Task: estimate the DFT-r2SCAN result for F7 Li1 V2 [C2/c].
Answer: volume 11.2 Å³ per atom

Q: What does r2SCAN+rVV10 and HSE06 give for Br1 O2 U1 [Cmcm]?
A: The electronic permittivity is 4.62, the ionic permittivity is 9.74, the refractive index is 2.15, the birefringence is 0.148, the reflectance below the gap is 0.133 and the electronic polarisability is 10.8 Å³ per formula unit.

Q: What does DFT-HSE06 give for Zn on Al's site next to Zr on Al's site in α-Al2O3 [R-3c] (remark: Zn_Al–Zr_Al(-3) has rearranged away from the named sites; some electrons of Zn_Al–Zr_Al(-3) may be the host's own)?
A: The binding energy (positive if they attract) (Zn_Al(-1) + Zr_Al(-1) + e⁻ → Zn_Al–Zr_Al(-3)) is -0.06 eV.

Q: What does DFT-HSE06 give for Cd1 Gd2 S4 [Fd-3m]?
A: The theoretical band gap is 2.00 eV.